Calculated properties

## tetragonal BaCuS4Sn in I4mm
DFT-PBEsol results
unit-cell volume: 322.5 Å³
number of formula units Z: 2

## orthorhombic Fe2NiSi in Imm2
HSE12 results
unit-cell volume (8 atoms): 90.48 Å³
volume per atom: 11.31 Å³

## trigonal C8Si5W3 in P3m1
DFT-r2SCAN results
unit-cell volume: 181.2 Å³
number of atoms in the cell: 16

## B2 MgAg in Pm-3m
rSCAN results
unit-cell volume: 36.20 Å³
number of atoms in the cell: 2
volume per atom: 18.10 Å³

## KNaAu2S4 in P4/mnc
DFT-r2SCAN results
unit-cell volume: 373.8 Å³
number of atoms in the cell: 16
volume per atom: 23.36 Å³

## Y5Sb4S in I4/m
r²SCAN+rVV10 results
unit-cell volume (Z = 2): 557.0 Å³

## tetragonal Al4Pd3Sr2Zn in P-4m2
DFT-PBEsol results
unit-cell volume: 197.7 Å³
number of formula units Z: 1

## hexagonal Hf6Ti2Zr in P6/mmm
DFT-PBEsol results
unit-cell volume (Z = 1): 184.9 Å³